Simulation summary

crystal; space group; functional; result
Zn₂BeS₃; Cmc2₁; r²SCAN+rVV10; unit cell volume (Z = 4) 420.5 Å³
Sc3Sn; P63/mmc; DFT (r2SCAN); "unit cell volume 182.3 Å³; number of atoms in the cell 8"
Nb3W3Al2; R32; DFT (r2SCAN); unit cell volume (hexagonal axes, Z = 3) 391.7 Å³
LiTaO2; P63/mmc; DFT-PBEsol; unit cell volume (Z = 2) 75.43 Å³
HfTa₁₁C₆; P-3m1; DFT (r2SCAN); unit cell volume (18 atoms) 250.9 Å³
NbAu; Pm-3m; DFT-PBE; "unit cell volume 36.31 Å³; number of atoms in the cell 2"
La2CuTiS6; Fm-3m; MACE-MPA-0 (machine-learned potential); unit cell volume (40 atoms) 837.0 Å³
FeNi₅; P-6m2; hybrid DFT (HSE06); unit cell volume (Z = 1) 68.70 Å³
Cu₃SbTe₄; C2/m; HSE12; unit cell volume (Z = 2) 383.8 Å³
Zn₄Se₃Te; P3m1; SevenNet-0 (machine-learned potential); "unit cell volume 200.7 Å³; number of atoms in the cell 8"
Ca₂LuO₂N; I4/mmm; DFT (r2SCAN); "unit cell volume 163.3 Å³; number of atoms in the cell 12"
Pd₃In; Fmmm; DFT (r2SCAN); unit cell volume (Z = 4) 257.1 Å³
ZrNi₄Cu; F-43m; MACE-MPA-0 (machine-learned potential); "unit cell volume 308.8 Å³; number of atoms in the cell 24; volume per atom 12.87 Å³"
AgAuZn5; Imma; DFT (r2SCAN); "unit cell volume 447.2 Å³; number of atoms in the cell 28"
NbMo₂O₆; P4₂nm; r²SCAN+U+rVV10; "unit cell volume (Z = 2) 211.7 Å³; volume per atom 11.76 Å³"
CrB₂O₃F₂; Cmc2₁; r²SCAN+rVV10; unit cell volume (Z = 4) 308.5 Å³